Task: estimate the Boltzmann equation in PET-OMat, on a structure that the potential relaxed and DFT didn't result for monoclinic K3NaNi2O4 [C2/m] (temperature: 300).
Answer: mean relative phonon linewidth at 300 K (BTE, machine-learning potential) 27.38 %

Task: estimate the Boltzmann equation in PET-OMat, on a structure that the potential relaxed and DFT didn't result for delafossite cuprous ferrite (temperature: 300).
Answer: mean relative phonon linewidth at 300 K (BTE, machine-learning potential) 4.63 %, relative coherence contribution to the lattice thermal conductivity at 300 K (BTE, machine-learned potential) 0.95 %, four-phonon scattering fraction for heat-carrying phonons at 300 K (BTE, MLIP) 18.1 % and phonon mean free path at which the normalized cumulative κL reaches 0.5 (BTE with an MLFF, T = 300 K) 37.9 nm